Calculated properties

Within r²SCAN+D3(BJ), GaSeCl (P21/m) is found to have an average of the 3 shortest interatomic distances from the Se site of 2.454 Å.